Calculated properties

At the r2SCAN+rVV10 level, Hg3TeSe2 (Cc) shows a magnetic moment of 0.0 μB/atom.
According to r2SCAN shifted to the HSE06 gap, LuLa2SbO7 (Imma) has an onset of direct absorption at 1 per μm of 4.77 eV, a calculated onset above band gap of 0.43 eV, an onset of direct absorption at 10 per μm of 5.87 eV, a direct absorption at 589 nm of 0.00 per μm and an efficiency of an ideal solar cell 0.5 μm thick by direct absorption of 0.0 %.
According to MS-B86bl, PdAl2 (Fm-3m) (at 8 GPa) has a volume of 16 Å³/atom.
According to r2SCAN+rVV10, YLaC (Pmmn) has an interband ε2 (0.5 eV) of 17, an interband ε2 (0.75 eV) of 13, an interband ε2 (1 eV) of 15, an interband ε2 (1.25 eV) of 12, an interband ε2 (1.5 eV) of 11 and an interband ε2 (2 eV) of 12.
At the DFT-HSE06 level, KLiTlF5 (C2/c) shows a calculated least direct gap of 5.24 eV, a calculated band gap with spin-orbit coupling of 5.22 eV and a calculated least direct gap with spin-orbit coupling of 5.22 eV.
At the r2SCAN with HSE06 band edges level, In vacancy in CuInSiS4 (I-4) (remark: further charges may be stable) shows an emission width at 300 K (electron capture at charge -2) of 0.28 eV.
At the DFT-r2SCAN level, Ca3YAs3 (P213) shows an energy above hull of 4 meV/atom, a cohesive energy of 4.21 eV/atom and a density of 4.13 g/cm³.
At the DFT-PBEsol level, Al4P2AsSb (Pmm2) shows a longitudinal speed of sound in a polycrystal of 6.150 km/s, a transverse speed of sound in a polycrystal of 3.433 km/s and an elastic Debye temperature of 399.8 K.
According to DFT-PBEsol, AlNaTe2 (P-4m2) has an elastic constant C44 of 0.05 GPa.
At the DFT-HSE06 level, a H interstitial in a-Ta–O (28.6 at.% Ta and 71.4 at.% O) (mean value for the sites sampled) (remark: this method missed its lab check; a learned potential made the glass) shows a vertical level above valence band (charge -1 to 0) of 0.44 eV and a vertical level below conduction band (charge -1 to 0) of 4.44 eV.
According to DFT-r2SCAN, LaScSi3 (Cmcm) has a bulk modulus of 94 GPa.
According to HSE06+SOC, electron carriers in SrBiO5N (Cm) has a Seebeck coefficient at 300 K (doping 1e+18 per cm³) of -585 μV/K, a Seebeck coefficient at 300 K (doping 1e+19 per cm³) of -388 μV/K, a Seebeck coefficient at 300 K (doping 1e+20 per cm³) of -200 μV/K and a Seebeck coefficient at 300 K (doping 1e+21 per cm³) of -72 μV/K.